Calculated properties

Task: estimate the r²SCAN result for BaLa$_{5}$In$_{4}$ in P4/mmm, no. 123.
Answer: formation energy relative to the convex hull 90 meV per atom, energy of cohesion 3.60 eV per atom, Fermi-level density of states 0.62 per eV per atom, unenhanced Sommerfeld coefficient γ 14.6 mJ/(mol K²) and density 6.14 g/cm3

When NbSn2 (Fddd) is measured, the density is 8.08 g/cm³.
Task: estimate the r²SCAN result for NbSn2 in Fddd.
Answer: formation energy relative to the convex hull 0.0 meV per atom, energy of cohesion 4.43 eV per atom, Fermi-level density of states 0.54 per eV per atom, unenhanced Sommerfeld coefficient γ 3.78 mJ/(mol K²), density 8.12 g/cm3 and spin-orbit-corrected formation energy per atom -0.113 eV per atom

Task: estimate the r²SCAN+rVV10 result for Zr5P2S4 in R-3m.
Answer: formation energy relative to the convex hull 84 meV per atom, energy of cohesion 6.18 eV per atom, Fermi-level density of states 0.29 per eV per atom, unenhanced Sommerfeld coefficient γ 7.6 mJ/(mol K²) and density 5.04 g/cm3

Q: What does r²SCAN give for InGa$_{5}$ in Immm, no. 71?
A: The formation energy relative to the convex hull is 95 meV per atom, the energy of cohesion is 2.67 eV per atom, the Fermi-level density of states is 0.31 per eV per atom, the unenhanced Sommerfeld coefficient γ is 4.38 mJ/(mol K²) and the density is 6.34 g/cm3.

Task: estimate the r²SCAN+rVV10 result for BaCe$_{3}$S$_{6}$ in P2$_{1}$/m, no. 11.
Answer: formation energy relative to the convex hull 8 meV per atom, energy of cohesion 5.71 eV per atom, Fermi-level density of states 1.07 per eV per atom, unenhanced Sommerfeld coefficient γ 25.1 mJ/(mol K²) and density 4.69 g/cm3

Q: What does r²SCAN give for TiTaZn in Cmme?
A: The formation energy relative to the convex hull is 121 meV per atom, the energy of cohesion is 4.76 eV per atom, the Fermi-level density of states is 0.85 per eV per atom, the unenhanced Sommerfeld coefficient γ is 5.97 mJ/(mol K²), the density is 9.88 g/cm3 and the spin-orbit-corrected formation energy per atom is -0.058 eV per atom.

Q: What does r²SCAN give for Ba$_{6}$Mg$_{23}$ in Fm-3m, no. 225?
A: The formation energy relative to the convex hull is 0.0 meV per atom, the energy of cohesion is 1.86 eV per atom, the Fermi-level density of states is 0.63 per eV per atom, the unenhanced Sommerfeld coefficient γ is 42.9 mJ/(mol K²) and the density is 2.61 g/cm3.

Q: What does r²SCAN+rVV10 give for V2Se3S in Pm?
A: The formation energy relative to the convex hull is 23 meV per atom, the energy of cohesion is 4.41 eV per atom, the Fermi-level density of states is 0.37 per eV per atom, the unenhanced Sommerfeld coefficient γ is 5.28 mJ/(mol K²) and the density is 5.22 g/cm3.

Task: estimate the r²SCAN result for CaLa6Zn2 in C2/m.
Answer: formation energy relative to the convex hull 12 meV per atom, energy of cohesion 3.33 eV per atom, Fermi-level density of states 0.90 per eV per atom, unenhanced Sommerfeld coefficient γ 18.99 mJ/(mol K²) and density 5.66 g/cm3

Q: What does r²SCAN give for Nb2NiP in P21/m?
A: The formation energy relative to the convex hull is 0.0 meV per atom, the energy of cohesion is 6.02 eV per atom, the Fermi-level density of states is 0.53 per eV per atom, the unenhanced Sommerfeld coefficient γ is 5.00 mJ/(mol K²) and the density is 7.91 g/cm3.

Q: What does r²SCAN+rVV10 give for Ag$_{4}$Br$_{2}$Cl$_{5}$ in P-1, no. 2?
A: The formation energy relative to the convex hull is 63 meV per atom, the energy of cohesion is 2.50 eV per atom, the Fermi-level density of states is 0.45 per eV per atom, the unenhanced Sommerfeld coefficient γ is 11.7 mJ/(mol K²) and the density is 4.57 g/cm3.

Q: What does r²SCAN give for Ag$_{4}$SF$_{3}$ in P2/c, no. 13?
A: The formation energy relative to the convex hull is 39 meV per atom, the energy of cohesion is 3.03 eV per atom, the Fermi-level density of states is 0.45 per eV per atom, the unenhanced Sommerfeld coefficient γ is 8.48 mJ/(mol K²) and the density is 7.10 g/cm3.